Simulation summary

Q: What does r2SCAN+U give for iron(II) oxide (Ama2)?
A: The magnetic moment is 0.00 μB per formula unit.

Task: estimate the DFT (PBEsol) result for Co4 Ge1 (I4/m).
Answer: net magnetic moment 4.57 μB per formula unit

Q: What does DFT (r2SCAN) give for Ga2 N3 Sc1 (Imm2)?
A: The magnetic moment per formula unit is 0.00 μB.

Task: estimate the DFT (r2SCAN) result for Ga2 Ni9 Sn1 (P4/mmm).
Answer: net magnetic moment 2.19 μB/formula unit

Q: What does DFT (PBEsol) give for Mn1 Pb2 Si2 Ta1 (C2/m) (remark: another spin order may be lower)?
A: The magnetic moment per formula unit is 3.37 μB.

Task: estimate the BLYP result for NdFeO3 (Pnma) (remark: in its own antiferromagnetic order; 4f moments left out).
Answer: magnetic moment 0.00 μB/formula unit

Q: What does DFT (PBE) give for Co2 Fe4 Mn1 (Fmm2) (remark: another spin order may be lower)?
A: The net moment per formula unit is 14.17 μB.

Q: What does DFT (r2SCAN) give for Be2MnN2 (P-3m1)?
A: The total spin moment per formula unit is 0.00 μB.

Task: estimate the hybrid DFT (HSE06) result for Cd1 Na2 S4 Sn1 (Pmn21).
Answer: net magnetic moment 0.00 μB/formula unit

Task: estimate the HSEsol result for Ge1 O4 Si1 (C2/c).
Answer: net moment per formula unit 0.00 μB

Task: estimate the DFT (r2SCAN) result for Sn1 Zn2 Zr2 (C2/m).
Answer: magnetic moment 0.00 μB per formula unit

Task: estimate the DFT (r2SCAN) result for Co1 Li2 N1 (P6/mmm).
Answer: magnetic moment 0.00 μB per formula unit

Task: estimate the DFT (r2SCAN) result for rhombohedral gadolinium chromium borate.
Answer: magnetic moment 16.0 μB/formula unit

Q: What does DFT (r2SCAN) give for Ag2 O2 Sc1 (P-3m1)?
A: The total magnetic moment is 0.00 μB per formula unit.

Task: estimate the r2SCAN+rVV10 result for La2 N1 Sb1 (C2/c).
Answer: total magnetic moment 0.00 μB per formula unit

Task: estimate the r2SCAN+rVV10 result for Al4 Ba7 Sb9 (Pmmn).
Answer: total magnetization per formula unit 0.00 Bohr magnetons

Q: What does MS0 give for Mn1 Rh1 Se4 (P2/m) (remark: other calculations of this phase find no net moment)?
A: The net magnetic moment is 2.76 μB per formula unit.

Task: estimate the DFT (r2SCAN) result for LuZrHgGa2 (Pmc21).
Answer: magnetic moment 0.00 μB/formula unit

Task: estimate the DFT (r2SCAN) result for Ag3 Cl2 F6 Si1 (C2/m).
Answer: net magnetic moment 0.92 μB per formula unit

Task: estimate the DFT (r2SCAN) result for B4 Nb3 Sn2 (Immm).
Answer: total magnetic moment 0.00 μB per formula unit

Q: What does DFT (r2SCAN) give for Zr8B5AsN4 (P63/mmc)?
A: The magnetic moment per formula unit is 0.00 μB.

Task: estimate the DFT (r2SCAN) result for Fe3 Ni2 Pd3 (Pmmm).
Answer: total spin moment 11.82 μB per formula unit

Task: estimate the DFT (PBEsol) result for Zr9Be8PbSi8Bi (P3m1).
Answer: total magnetic moment per formula unit 0.00 μB

Q: What does DFT (PBEsol) give for Ag1 Pb1 Sm1 (P63mc) (remark: other calculations of this phase find no net moment)?
A: The total magnetic moment is 5.73 μB per formula unit.